Simulation summary

| crystal | space group | system | method | defect's donor level, below the conduction-band bottom [eV] | defect's acceptor level, above the valence-band top [eV] | defect's deepest level, from the nearer band edge [eV] | formation energy of interstitial H⁺ at the valence-band top [eV] |
|---|---|---|---|---|---|---|---|
| AgBe2InTe4 | I-4 | interstitial H | r2SCAN+rVV10, against HSE06's band edges | 0.80 | 0.83 | 0.80 | 1.14 |